* LiLu2RuO6 (C2/m): DFT-r2SCAN (remark: another spin order may be lower) total magnetic moment 3.0 μB per formula unit
* ZnGa7Te8 (R3m): DFT-r2SCAN total magnetic moment 0.00 μB per formula unit
* orthorhombic CuGeO3: r²SCAN+rVV10 total magnetic moment 0.00 μB per formula unit
* Mg2WO5 (Cmcm): DFT-r2SCAN total magnetic moment 0.00 μB per formula unit
* Sm2O2Se (P-3m1): DFT-r2SCAN (remark: 4f moments left out) total magnetic moment 0.00 μB per formula unit
* Ni3Cu4Zn (C2/m): DFT-r2SCAN (remark: the magnetic order is undecided) total magnetic moment 0.00 μB per formula unit
* YIrSi (P-6m2): DFT-r2SCAN total magnetic moment 0.00 μB per formula unit
* AmI3 (P6_3/m): BLYP+U+SOC (remark: another spin order may be lower) total magnetic moment 5.48 μB per formula unit
* Ag3BO3 (R32): r²SCAN+rVV10 total magnetic moment 0.00 μB per formula unit
* ScNiGa (P6_3/mmc): DFT-r2SCAN total magnetic moment 0.00 μB per formula unit
* MgCd2As2 (P-3m1): r²SCAN+rVV10 total magnetic moment 0.00 μB per formula unit
* rhodochrosite (MnCO3) (R-3c): HSEsol total magnetic moment 0.00 μB per formula unit